r²SCAN+rVV10 run on CdAlBiTe in #160 finished: lattice thermal conductivity along the a axis at room temperature from the Boltzmann transport equation with r2SCAN = 6.50 W/m·K, lattice thermal conductivity along the b axis at room temperature (BTE, r2SCAN) = 6.50 W/m·K, c-axis phonon thermal conductivity κph at room temperature (Boltzmann transport equation, r²SCAN meta-GGA) = 5.76 W/m·K, phonon mean free path at 50% cumulative lattice thermal conductivity at room temperature (BTE, r2SCAN) = 89.5 nm, lattice contribution to the thermal conductivity at room temperature (directional average, single isotope per element, r2SCAN + BTE) = 6.33 W/m·K, 4ph scattering rate Γ_4ph normalised by the total rate for heat-carrying modes at room temperature (BTE with r2SCAN force constants) = 26.7 %
GLLB-SC run on AlGaTeSSe in #7, +1.12% shear deformation between [100] and [010] (remark: doubtful: the result may have an error that comes from the set-up or the analysis) finished: electron effective mass = 1.43 m0
r²SCAN+rVV10 with HSE06 band edges run on orpiment (As₂S₃), chromium incorporated on the arsenic sublattice (Cr_{As}), Wyckoff site 4e at 0.38, 0.18, 0.01, growth conditions giving the lowest defect formation energy finished: E_f(q = +3, EF = E_VBM) = 2.24 eV, E_f(q = +2, EF = E_VBM) = 1.75 eV, E_f(q = +1, EF = E_VBM) = 1.31 eV, E_f(q = 0, EF = E_VBM) = 1.72 eV, E_f(q = -1, EF = E_VBM) = 3.69 eV, E_f(q = -2, EF = E_VBM) = 6.42 eV
r2SCAN run on Ti₆In₂N in #139 finished: (ρλ)_max (worst transport axis) = 29.7 ×10⁻¹⁶ Ω m², current spin polarisation P = -21 %
DD-RSH-CAM run on Zn₅TeSe₄ in #119, interstitial hydrogen atom (Hᵢ) finished: (+/-) defect level above the top of the valence band = 1.63 eV, (+/-) defect level below the bottom of the conduction band = 0.98 eV
r²SCAN+U run on V3Si2O8 in Pc finished: crystallographic density Dx = 4.25 g/cm^3, signed distance to the hull of all other phases (positive above) = 26 meV/atom
r2SCAN run on Ti₃Ir₂Pd in #123 finished: CIE L* = 77, a* (CIELAB colour) = -2, b* coordinate in CIELAB colour space = 0.00, C* value in CIELAB color space = 2
r2SCAN run on CaInGa₆ in #25 finished: elastic stiffness C11 = 98.6 GPa, elastic stiffness C12 = 42.7 GPa, elastic stiffness C13 = 35.4 GPa, elastic stiffness C22 = 82.2 GPa, elastic stiffness C23 = 33.2 GPa, elastic stiffness C33 = 79.3 GPa
r²SCAN with spin–orbit coupling run on Cu₂HgO₄ in #88, holes (remark: The undoped crystal's own electrons and holes change the coefficient by 10 μV/K or more up to 10²⁰ per cm³ at 600 K and up to 10²¹ at 900 K, and the second set's often at heavier doping and lower temperature too. Those values, of which some even have their sign reversed, hang on the gap, and on giving electrons and holes the same relaxation time. r2SCAN usually makes a gap too narrow. HSE06 gives these bands a gap of 1.58 eV) finished: maximum power factor divided by relaxation time at room temperature = 9.4 ×10¹⁰ W/(m K² s), maximum power factor divided by relaxation time at 600 K = 16 ×10¹⁰ W/(m K² s), maximum power factor divided by relaxation time at 900 K = 19 ×10¹⁰ W/(m K² s)
r²SCAN+rVV10 with HSE06 band edges run on C21H14BrClN2 in P-1, C vacancy, site 2i at 0.44 0.21 0.17, in equilibrium with the phases into which the crystal would decompose (remark: further charges may be stable) finished: E_f(q = +1, EF = E_VBM) = 1.06 eV, E_f(q = 0, EF = E_VBM) = 0.87 eV, E_f(q = -1, EF = E_VBM) = 5.13 eV
r2SCAN run on ThNi₂Si₂ in #129, (1 1 2) face, without spin polarization finished: surface formation energy = 1.70 J/m2
r2SCAN run on Ra₂H₃Cl in #164 finished: in-plane electron effective mass m*ab = 0.74 m0, electron effective mass me* along the c direction = 0.38 m0